Calculated properties

crystal  space group  theory  ε′(633 nm)  imaginary permittivity ε″ at 633 nm
Sr2Au4Ge3Si  P-4m2  r²SCAN  -5.0  12
AgAu2Bi2  P4/mbm  r²SCAN  -12  27
tetragonal HfPt6In  P4/mmm  r²SCAN  5.5  35
tetragonal Pr2MoC2  P4_2/mnm  r²SCAN  3.3  15
hexagonal W2N  P6_3/mmc  r²SCAN  4.7  20
cubic Ba6Bi2ON  Fm-3m  r²SCAN+rVV10  10  2.6
tetragonal CaGe3  I4/mmm  r²SCAN  -13  19
orthorhombic Ba8Au3In2  Cmmm  r²SCAN  -1.6  5.8
hexagonal Ba2Au2BiAs  P-6m2  r²SCAN+rVV10  11  18
hexagonal Lu5Si3C  P6_3/mcm  r²SCAN  5.8  13
cubic Ag4Al  P2_13  r²SCAN  -15  23
cubic Zr6Rh7Ga16  Fm-3m  r²SCAN  5.2  25